First-principles data

crystal & symmetry & case & method & remark & result \\
\hline
HfZrO4 & Pc & Ga on Hf's site next to Y on Hf's site, an ordered alloy & PBE0 & - & (-/2-) double acceptor level above the valence band 1.47 eV \\
Bi2SSe2 & Pnma, No. 62 & F_S defect & HSE06 & further charges may be stable & (+/-) transition level above the valence band 1.50 eV; (+/-) transition level below the conduction band 0.04 eV \\
B2O4Sr & Pbcn, No. 60 & Sr_i defect & r2SCAN with HSE06 band edges & further charges may be stable & (2+/+) double donor level above the valence band 5.08 eV; (2+/+) double donor level below the conduction band 1.75 eV; (+/0) donor level above the valence band 5.38 eV; (+/0) donor level below the conduction band 1.45 eV \\
rutile O2Sn & P4_2/mnm, No. 136 & Ca_Sn defect & HSE06 & - & (-/2-) double acceptor level above the valence band 1.14 eV; (-/2-) double acceptor level below the conduction band 1.70 eV \\